Calculated properties

Cs4HfO4 (P2_1/c) was studied in G0W0@r2SCAN, where its calculated difference between the direct and fundamental G0W0 band gaps without excitonic effects equals 0.10 eV. TlBaF5 (C2/c) was studied in G0W0@r2SCAN, where its calculated difference between the direct and fundamental G0W0 band gaps without excitonic effects equals 0.07 eV.